First-principles data

Compound; Space group; System; Functional; Result
CdCa2P2; Cmc21; negative charge carriers (e⁻); r2SCAN + spin-orbit coupling; "thermoelectric power at 600 K and a carrier density of 1e+18 cm⁻³ -603 uV/K; thermoelectric power at 600 K and a carrier density of 1e+19 cm⁻³ -407 uV/K; thermoelectric power at 600 K and a carrier density of 1e+20 cm⁻³ -224 uV/K; thermoelectric power at 600 K and a carrier density of 1e+21 cm⁻³ -83 uV/K"
Al2BeSiN4; Pc; temperature: 900, bands: hse06, carriers: holes, doping: 19; phonons at Γ and the response to a field (r2SCAN+rVV10); "low-frequency dielectric constant used as input to AMSET 8.5; effective phonon energy for polar optical scattering 117 meV"